Computed values

With DFT-r2SCAN, we obtain for Hf2Ni21B6 (Fm-3m) (remark: the magnetic order is undecided) a magnetic moment per formula unit of 0.44 μB.
With rev-vdW-DF2, we obtain for BaFePtP2 (F222) a magnetic moment per formula unit of 0.00 μB.
With DFT-r2SCAN, we obtain for ZnHfZrN3 (R3m) a magnetic moment per formula unit of 0.00 μB.
With r2SCAN+rVV10, we obtain for Li3Ca2Rh9As7 (P-6) a magnetic moment per formula unit of 0.00 μB.
With r2SCANh, we obtain for LaBiO2Cl2 (P4/nmm) a magnetic moment per formula unit of 0.00 μB.
With DFT-r2SCAN, we obtain for WRu2Zn (#225) a magnetic moment per formula unit of 0.00 μB.
With DFT-r2SCAN, we obtain for Ni6IrZn2 (#12) a magnetic moment per formula unit of 0.00 μB.
With DFT-PBEsol, we obtain for Zr6Ga2FeN3 (#12) (remark: another spin order may be lower) a magnetic moment per formula unit of 1.74 μB.
Calculations on LiNi2IO6 (#146) with DFT-r2SCAN yield a magnetic moment per formula unit of 0.00 μB.
With DFT-PBE, we obtain for Mn2PtNi5 (Pmmm) (remark: another spin order may be lower) a magnetic moment per formula unit of 9.24 μB.
Calculations on 2H-AuAlO2 (P63/mmc) with r2SCAN+rVV10 yield a magnetic moment per formula unit of 0.00 μB.
Calculations on LiMgPt (#216) with DFT-PBE yield a magnetic moment per formula unit of 0.00 μB.
Calculations on Sc2NH2 (#166) with vdW-DF-cx yield a magnetic moment per formula unit of 0.00 μB.
Calculations on CrHf2NbN4 (I-4m2) with DFT-r2SCAN (remark: another spin order may be lower) yield a magnetic moment per formula unit of 3.32 μB.
Calculations on ScPuO4 (#166) with DFT-r2SCAN yield a magnetic moment per formula unit of 3.0 μB.
Calculations on VOF (vanadium(III) oxyfluoride) (#166) with DFT-PBEsol (remark: another spin order may be lower) yield a magnetic moment per formula unit of 2.00 μB.
With DFT-r2SCAN, we obtain for CuWO3 (P-4) a magnetic moment per formula unit of 0.00 μB.
Calculations on GdCoPbSi2 (Fmm2) with DFT-HSE06 (remark: another spin order may be lower) yield a magnetic moment per formula unit of 6.98 μB.
With r2SCAN+rVV10, we obtain for Ca4PtO6 (#167) a magnetic moment per formula unit of 0.00 μB.
Calculations on PrCuSi (#194) with DFT-r2SCAN (remark: 4f moments left out) yield a magnetic moment per formula unit of 0.00 μB.
With AM05, we obtain for NbMnNi2 (#139) (remark: another spin order may be lower) a magnetic moment per formula unit of 2.23 μB.
Calculations on RhNi (R-3m) with rVV10 (remark: another spin order may be lower) yield a magnetic moment per formula unit of 1.22 μB.
Calculations on Mg2IrH7 (#166) with DFT-r2SCAN yield a magnetic moment per formula unit of 0.00 μB.
With DFT-r2SCAN, we obtain for Ni17CuSn4Te2Se2 (P4mm) (remark: the magnetic order is undecided) a magnetic moment per formula unit of 0.60 μB.
Calculations on Ti5NbCo2 (#115) with DFT-PBE yield a magnetic moment per formula unit of 0.00 μB.
Calculations on LaTe3 (lanthanum tritelluride) (#63) with r2SCAN+rVV10 yield a magnetic moment per formula unit of 0.00 μB.
With DFT-HSE06, we obtain for Sr2TiSiN4 (#82) a magnetic moment per formula unit of 0.00 μB.
Calculations on YTcSi (#129) with DFT-r2SCAN yield a magnetic moment per formula unit of 0.21 μB.
With DFT (LDA), we obtain for FePdNi (#44) a magnetic moment per formula unit of 3.69 μB.
With DFT-r2SCAN, we obtain for Fe6RhPt (#123) a magnetic moment per formula unit of 19.10 μB.
With DFT-r2SCAN, we obtain for La2Pd2AsP (#187) a magnetic moment per formula unit of 0.00 μB.
With DFT-r2SCAN, we obtain for ThRhPtSi (#63) a magnetic moment per formula unit of 0.00 μB.